Calculated properties

Crystal, Symmetry, Theory, Result
MgCdSSe, P3m1, AM05, unit-cell volume 308.6 Å³; number of formula units Z 3
CoZn₂F₆, No. 60, r2SCAN+U+rVV10, unit-cell volume 406.1 Å³; number of atoms in the cell 36; volume per atom 11.28 Å³